First-principles data

Formula	Symmetry	Functional	Remark	Result
TiCo₃Ir₂Al₂	P4̄m2, no. 115	r2SCAN	-	mean interband ε2 from 800 to 2500 nm 19
Mg4TaRh5	P4/mmm	r2SCAN	-	unscreened plasma energy of free electrons 4.00 eV; least unscreened plasma energy over polarisations 3.47 eV; lowest plasmon 15.08 eV; plasmonic quality −ε1/ε2 at 633 nm 0.22; sunlight absorbed by an opaque piece 39 %; daylight through a 10 nm film 29 %
Cs₃Rb₂CuSbP	R3m, no. 160	LC-ωPBE	-	calculated smallest direct gap 6.263 eV
ZrSiSe	P4/nmm, no. 129	r2SCAN + SOC	The undoped crystal's own electrons and holes change the coefficient by 10 μV/K or more up to 10²⁰ per cm³ at 300 K, up to 10²⁰ at 600 K and up to 10²¹ at 900 K, and the second set's often at heavier doping and lower temperature too. Those values hang on the overlap, and on giving electrons and holes the same relaxation time. r2SCAN can close a real gap. HSE06 gives these bands no gap	undoped Seebeck coefficient (a, 600 K) 19 μV/K; undoped Seebeck coefficient (a, 900 K) 21 μV/K; undoped Seebeck coefficient (c, 300 K) -32 μV/K; undoped Seebeck coefficient (c, 600 K) -41 μV/K; undoped Seebeck coefficient (c, 900 K) -38 μV/K